DFT results

| crystal | space group | theory | result |
|---|---|---|---|
| Ba5As2OSe | P4/mmm | SevenNet-0 (machine-learned potential) | volume of the unit cell 322.8 Å³; number of atoms in the cell 9 |
| MgCdSeS | P3m1 | HSEsol | conventional cell volume 100.5 Å³; number of formula units Z 1 |
| BeHfN2 | P3m1 | r²SCAN+rVV10 | unit cell volume 41.32 Å³; number of formula units Z 1 |
| ordered Mg0.5Cd0.5Se | Cm | DFT (LDA) | conventional cell volume 641.3 Å³; number of atoms in the cell 24; volume per atom 26.72 Å³ |
| Mg3GaN | Pm-3m | hybrid DFT (HSE06) | conventional cell volume 77.90 Å³; number of atoms in the cell 5; volume per atom 15.58 Å³ |
| Mg6Hg4SeSTe8 | Pm | DFT-PBEsol | volume of the conventional unit cell 639.4 Å³; number of formula units Z 1 |
| GePb2C2 | R3m | DFT (LDA) | cell volume (hexagonal axes) 545.4 Å³; number of formula units Z 6; volume per atom 18.18 Å³ |
| Al3GaBi4 | P-43m | PET-OMAD-S (machine-learned potential) | unit-cell volume 255.9 Å³; number of formula units Z 1; volume per atom 31.98 Å³ |
| Pb3GeSi6 | R3m | optB88-vdW | volume of the unit cell (hexagonal axes, Z = 3) 809.6 Å³ |
| GaAl4Sb5 | Cm | PET-OMat-S+D3(BJ) (machine-learned potential) | cell volume 581.6 Å³; number of formula units Z 2 |
| Cs5BiHfO3 | P21/m | r²SCAN+rVV10 | cell volume V 638.4 Å³; number of formula units Z 2; volume per atom 31.92 Å³ |
| In6Ga6O15(AsO4)2 | P321 | r²SCAN+rVV10 | unit cell volume (Z = 1) 430.3 Å³; volume per atom 11.63 Å³ |